Calculated properties

[r²SCAN] triclinic BaAlGaO4 [P1, triclinic]: static ε_r = 11.2
[r²SCAN+rVV10] GaSe2 [P1]: electron effective mass m_n* (density of states) = 0.94 m_0, electron effective density of states (Nc) at room temperature = 2.3e+19 cm^-3, energy separation to the next conduction band = 0.68 eV, effective mass of a hole (m*_h) = 1.4 m_0, valence-band density-of-states effective mass = 1.8 m_0, VB effective density of states at room temperature = 6.3e+19 cm^-3